Computed values

Q: What does r²SCAN+U+rVV10 give for Ni2I3Cl [C2/m]?
A: The field gradient Vzz (Cl) is -5.88 ×10²¹ V/m², the field gradient's asymmetry (Cl) is 0.30, the quadrupole coupling size (Cl) is 11.6 MHz and the highest NQR line (Cl) is 5.89 MHz.

Task: estimate the r²SCAN result for AlIr₃Sc₂ [P6₃/mmc].
Answer: field gradient Vzz (Sc) 0.95 ×10²¹ V/m², field gradient's asymmetry (Sc) 0.00, quadrupole coupling size (Sc) 5.06 MHz, highest NQR line (Sc) 1.08 MHz, field gradient Vzz (Al) -2.94 ×10²¹ V/m² and field gradient's asymmetry (Al) 0.00

Task: estimate the r²SCAN result for Cu₂Sr₂TeSF₂ [P4mm].
Answer: field gradient Vzz (Cu) 1.21 ×10²¹ V/m², field gradient's asymmetry (Cu) 0.96, quadrupole coupling size (Cu) 6.43 MHz, highest NQR line (Cu) 3.67 MHz, field gradient Vzz (Te) 12.8 ×10²¹ V/m² and field gradient's asymmetry (Te) 0.00

Q: What does r²SCAN give for InB₄O₇ [Pmn2₁]?
A: The field gradient Vzz (In) is -9.55 ×10²¹ V/m², the field gradient's asymmetry (In) is 0.63, the quadrupole coupling size (In) is 178 MHz and the highest NQR line (In) is 28.7 MHz.